DFT results

| Compound | Symmetry | Functional | Result |
|---|---|---|---|
| Zr2AlSi | P21/m | r2SCAN | 4d-projected local density of states at the Fermi level per eV per zirconium atom 0.77; 3p-projected local density of states at the Fermi level per eV per aluminum atom 0.12; 3p-projected local density of states at the Fermi level per eV per silicon atom 0.061 |
| CuPtIrS4 | Imma, No. 74 | r2SCAN | CBM effective mass 0.30 mₑ |